DFT results

At the PBEsol level, NNi₃Sn (Pm3̄m) shows a volume of 11.4 Å³ per atom.
At the PET-OMat-S (machine-learned potential) level, Pd10Au2SeS (I4/mmm) (-1% uniaxial strain along [001]) shows a volume of 16.2 Å³ per atom.
At the r2SCAN level, LiPmS2 (R-3m) shows a volume of 21.8 Å³ per atom.
At the r2SCAN+rVV10 level, CuP₂S₆V (P1) shows a volume of 19.9 Å³ per atom.